## Fe4MnSi3 (space group Cmcm, orthorhombic)
r²SCAN results
volume of the unit cell: 372.8 Å³
number of formula units Z: 4

## RuSc6P2 (space group P-62m, hexagonal)
PET-OMat-S (machine-learned potential) results
volume of the unit cell (Z = 1): 173.4 Å³

## Cr19S30 (space group P-1, triclinic)
r²SCAN results
volume of the unit cell (Z = 1): 867.3 Å³

## Ba2SrWO6 (space group C2/m)
HSE results
volume of the unit cell: 315.3 Å³
number of atoms in the cell: 20
volume per atom: 15.77 Å³